| Compound | Symmetry | Functional | Remark | Result |
|---|---|---|---|---|
| cementite-type Pd3Si | - | AM05 | - | cell volume 226.2 Å³; number of formula units Z 4; volume per atom 14.14 Å³ |
| Mo4Se5Te3 | P3m1 | PBE+D3(BJ) | - | cell volume 255.5 Å³; number of formula units Z 1 |
| Ru2CoPt4Ti | P4/mmm | PET-OMat-S (machine-learned potential) | not the ground state | cell volume 115.8 Å³; number of atoms in the cell 8 |
| CoZn5O6 | Cm, No. 8 | PBE | not the ground state | cell volume (Z = 2) 294.8 Å³ |